First-principles data

LDA run on Al3RhIr2Ru3Ti3 (space group Imm2, no. 44) (remark: doubtful: it includes the strain energy of another functional's geometry) finished: ΔH_mix relative to TiRuRhAl (F-43m) and TiRuIrAl (F-43m) = 0.488 meV/atom